First-principles data

Sr4MgTi3O12 (space group Im-3m) by r²SCAN (remark: metallic, and in good metals electrons carry most of the heat) -> bulk over shear modulus 1.79, longitudinal sound speed 7.49 km/s, transverse sound speed 4.24 km/s, mean sound speed 4.72 km/s, Debye temperature 611 K, minimum lattice thermal conductivity 1.7 W/(m K)
Sm2PdGa12 (space group P4/nbm) by r²SCAN (remark: metallic, and in good metals electrons carry most of the heat) -> bulk over shear modulus 1.81, longitudinal sound speed 4.40 km/s, transverse sound speed 2.48 km/s, mean sound speed 2.76 km/s, Debye temperature 309 K, minimum lattice thermal conductivity 0.74 W/(m K)
Ba4Sr2Pd (space group C2/m) by r²SCAN (remark: metallic, and in good metals electrons carry most of the heat) -> bulk over shear modulus 1.71, longitudinal sound speed 2.30 km/s, transverse sound speed 1.32 km/s, mean sound speed 1.47 km/s, Debye temperature 114 K, minimum lattice thermal conductivity 0.19 W/(m K)
C8H8Cl2CoN2S2 (space group C2/c) by r2SCAN+rVV10 -> bulk over shear modulus 2.05, longitudinal sound speed 4.01 km/s, transverse sound speed 2.18 km/s, mean sound speed 2.43 km/s, Debye temperature 314 K, minimum lattice thermal conductivity 0.87 W/(m K)
YbCr2Al20 (space group Fd-3m) by r²SCAN (remark: metallic, and in good metals electrons carry most of the heat) -> bulk over shear modulus 1.54, longitudinal sound speed 6.80 km/s, transverse sound speed 4.01 km/s, mean sound speed 4.44 km/s, Debye temperature 525 K, minimum lattice thermal conductivity 1.3 W/(m K)
CoNb3Se8 (space group Pmm2) by r2SCAN+rVV10 (remark: metallic, and in good metals electrons carry most of the heat) -> bulk over shear modulus 1.76, longitudinal sound speed 3.57 km/s, transverse sound speed 2.03 km/s, mean sound speed 2.25 km/s, Debye temperature 242 K, minimum lattice thermal conductivity 0.55 W/(m K)
Mg5Al7O16 (space group P2/m) by r²SCAN (remark: metallic, and in good metals electrons carry most of the heat) -> bulk over shear modulus 2.13, longitudinal sound speed 9.35 km/s, transverse sound speed 5.02 km/s, mean sound speed 5.61 km/s, Debye temperature 785 K, minimum lattice thermal conductivity 2.4 W/(m K)
C18H18CoN4O6 (space group P-1) by r2SCAN+rVV10 -> bulk over shear modulus 2.82, longitudinal sound speed 4.40 km/s, transverse sound speed 2.16 km/s, mean sound speed 2.43 km/s, Debye temperature 343 K, minimum lattice thermal conductivity 1.1 W/(m K)
Y4IrSe3 (space group Cmmm) by r²SCAN (remark: metallic, and in good metals electrons carry most of the heat) -> bulk over shear modulus 1.75, longitudinal sound speed 4.36 km/s, transverse sound speed 2.49 km/s, mean sound speed 2.76 km/s, Debye temperature 283 K, minimum lattice thermal conductivity 0.61 W/(m K)
CsLiN2H4S2O6 (space group P-1) by r²SCAN -> bulk over shear modulus 2.00, longitudinal sound speed 3.44 km/s, transverse sound speed 1.88 km/s, mean sound speed 2.10 km/s, Debye temperature 268 K, minimum lattice thermal conductivity 0.74 W/(m K)
monoclinic PrSc3(BO3)4 by r²SCAN -> bulk over shear modulus 3.01, longitudinal sound speed 7.72 km/s, transverse sound speed 3.71 km/s, mean sound speed 4.17 km/s, Debye temperature 557 K, minimum lattice thermal conductivity 1.7 W/(m K)
VW6Mo (space group P4/mmm) by r²SCAN (remark: metallic, and in good metals electrons carry most of the heat) -> bulk over shear modulus 2.11, longitudinal sound speed 5.41 km/s, transverse sound speed 2.92 km/s, mean sound speed 3.26 km/s, Debye temperature 388 K, minimum lattice thermal conductivity 1.0 W/(m K)